Simulation summary

Q: What does r2SCAN+rVV10 give for Rb₈As₂Se (space group No. 71)?
A: The mean Bader basin volume (Rb) is 31.0 Å³, the mean Bader basin volume (As) is 57.8 Å³ and the mean Bader basin volume (Se) is 53.9 Å³.